Calculated properties

HfPdSn (Cmcm) | LDA | N(E) within ~0.4 eV of E_F 0.621 states/eV per atom
CaNbO₃ (Imma) | HISS | N(E) within ~0.4 eV of E_F 0.276 states/eV per atom
YRh₇ (Fm3̄m), Ru incorporated on the Rh sublattice (next to 12 Rh), on 1 of 28 sublattice sites | GGA-PBEsol | N(E) within ~0.4 eV of E_F 0.994 states/eV per atom
Mg₂PtGaO₆ (R3) | r²SCAN | N(E) within ~0.4 eV of E_F 0.440 states/eV per atom
Pd₄Ni₂Ge₂Si (Amm2), neutral Pd on the Si site, 36 atoms per supercell | HSE06 | N(E) within ~0.4 eV of E_F 0.292 states/eV per atom
Ta4V6SnSi (P-3m1) | MS2 | N(E) within ~0.4 eV of E_F 1.050 states/eV per atom
HfFe₄Al (F4̄3m), W incorporated on the Hf sublattice, on 1 of 4 sublattice sites | r²SCAN | N(E) within ~0.4 eV of E_F 0.636 states/eV per atom | spin polarisation near the Fermi level -2.93 % | M_tot per cell 29.84 μ_B | largest single-site spin moment (m_max) 2.259 μ_B
Ca₂Rh₃Zn (R3̄m), neutral Rh on the Zn site, 24 atoms per supercell | GGA-PBEsol | N(E) within ~0.4 eV of E_F 0.770 states/eV per atom
NaCl-type lanthanum monoantimonide, neutral H in an interstitial position, 32 atoms per supercell | HSE06 | N(E) within ~0.4 eV of E_F 0.217 states/eV per atom
MnPd₅As (P4/mmm), ↑↑↓ spin order | WC | N(E) within ~0.4 eV of E_F 0.421 states/eV per atom | spin polarisation near the Fermi level 11.19 % | largest single-site spin moment (m_max) 4.106 μ_B
Ge₃Si₂C (P3m1) | GFN1-xTB (tight binding) | N(E) within ~0.4 eV of E_F 0.122 states/eV per atom
SrCaZn₂Si₂ (P3̄m1), neutral missing Si atom, 24 atoms per supercell | TASK | N(E) within ~0.4 eV of E_F 0.315 states/eV per atom
ZrNbAl (P4/nmm) | SCAN | N(E) within ~0.4 eV of E_F 0.842 states/eV per atom
Ba₂Pd₄ZnAs₃ (P4̄m2), neutral As on the Pd site (site 1 of 3), 30 atoms per supercell | LDA | N(E) within ~0.4 eV of E_F 0.461 states/eV per atom
Ta2NbRu3 (P4/mmm) | GGA-PBEsol | N(E) within ~0.4 eV of E_F 0.843 states/eV per atom
Ti₃Ir₄In (P4/mmm), Cd incorporated on the In sublattice, on 1 of 4 sublattice sites | BLYP | N(E) within ~0.4 eV of E_F 0.668 states/eV per atom
Sn3CuNi2 (R-3c) | rMS-RPBEl | N(E) within ~0.4 eV of E_F 0.464 states/eV per atom
Zn (zinc metal) (R3̄m), substitutional Cd (site 1 of 2), doped with 3.7% cadmium | HISS (remark: doubtful: the result may owe much to the strain of another method's geometry) | N(E) within ~0.4 eV of E_F 0.171 states/eV per atom
NbO₂ (niobium(IV) oxide) (Pbca) | GGA-PBEsol | N(E) within ~0.4 eV of E_F 0.521 states/eV per atom | E − E(I41/a) 35.67 meV/atom
hexagonal yttrium disilicide, Al incorporated on the Si sublattice, on 1 of 24 sublattice sites | r²SCAN | N(E) within ~0.4 eV of E_F 0.491 states/eV per atom
Sc₃Se (P1) | r2SCAN+SOC | N(E) within ~0.4 eV of E_F 1.092 states/eV per atom
InSe (indium(II) selenide) (Pmmn) | HSE06 | N(E) within ~0.4 eV of E_F 0.118 states/eV per atom
NiAg₂Cu₂Ir₂ (P1), P1 configuration, 46% heteroatomic pairs | HSE06 | N(E) within ~0.4 eV of E_F 0.458 states/eV per atom
TaRu₃Si₂ (P4/mmm) | GGA-PBEsol (remark: doubtful: the average over energy may be far from the value at the Fermi level itself, and can even change the other way) | N(E) within ~0.4 eV of E_F 0.526 states/eV per atom